First-principles data

monoclinic CsHSO₄
functional: DFT (r2SCAN)
mean Bader basin volume (Cs): 36.0 Å³
mean Bader basin volume (H): 1.3 Å³
mean Bader basin volume (S): 3.8 Å³
mean Bader basin volume (O): 18.0 Å³

ScRu₄B₄ (I4₁/acd, no. 142)
functional: DFT (r2SCAN)
mean Bader basin volume (Sc): 10.4 Å³
mean Bader basin volume (Ru): 14.8 Å³
mean Bader basin volume (B): 7.7 Å³

AuIn₅Se₈ (C2, no. 5)
functional: r2SCAN+rVV10
mean Bader basin volume (Au): 27.2 Å³
mean Bader basin volume (In): 21.0 Å³
mean Bader basin volume (Se): 32.7 Å³

Gd₃IrGa₂AlGe₂ (Amm2, no. 38)
functional: DFT (r2SCAN)
mean Bader basin volume (Gd): 17.8 Å³
mean Bader basin volume (Ir): 28.5 Å³
mean Bader basin volume (Ga): 17.6 Å³
mean Bader basin volume (Al): 9.8 Å³
mean Bader basin volume (Ge): 26.7 Å³

NiSbF (Pmn2₁, no. 31)
functional: DFT (r2SCAN)
mean Bader basin volume (Ni): 12.0 Å³
mean Bader basin volume (Sb): 25.6 Å³
mean Bader basin volume (F): 13.1 Å³

Fe8Sn (I4/mmm)
functional: DFT (r2SCAN)
mean Bader basin volume (Fe): 12.4 Å³
mean Bader basin volume (Sn): 17.4 Å³

EuCrAmSnO₆ (F4̄3m, no. 216)
functional: r2SCAN+U
mean Bader basin volume (Eu): 16.9 Å³
mean Bader basin volume (Cr): 7.1 Å³
mean Bader basin volume (Am): 18.6 Å³
mean Bader basin volume (Sn): 8.7 Å³
mean Bader basin volume (O): 12.1 Å³

Ba₂HfTiS₆ (R3̄m, no. 166)
functional: DFT (r2SCAN)
mean Bader basin volume (Ba): 27.2 Å³
mean Bader basin volume (Hf): 11.8 Å³
mean Bader basin volume (Ti): 8.6 Å³
mean Bader basin volume (S): 27.8 Å³

Ag₂HgGeTe₂S₂ (Fmm2, no. 42)
functional: r2SCAN+rVV10
mean Bader basin volume (Ag): 23.2 Å³
mean Bader basin volume (Hg): 28.1 Å³
mean Bader basin volume (Ge): 16.7 Å³
mean Bader basin volume (Te): 36.3 Å³
mean Bader basin volume (S): 26.5 Å³

Sr₂InTeO₆ (P2₁/c, no. 14)
functional: DFT (r2SCAN)
mean Bader basin volume (Sr): 16.5 Å³
mean Bader basin volume (In): 11.8 Å³
mean Bader basin volume (Te): 10.6 Å³
mean Bader basin volume (O): 14.0 Å³

Rh₂As (Pnma, no. 62)
functional: DFT (r2SCAN)
mean Bader basin volume (Rh): 14.9 Å³
mean Bader basin volume (As): 13.2 Å³

AgCrTeO₆ (Cc, no. 9)
functional: DFT (r2SCAN)
mean Bader basin volume (Ag): 15.7 Å³
mean Bader basin volume (Cr): 6.8 Å³
mean Bader basin volume (Te): 8.7 Å³
mean Bader basin volume (O): 12.8 Å³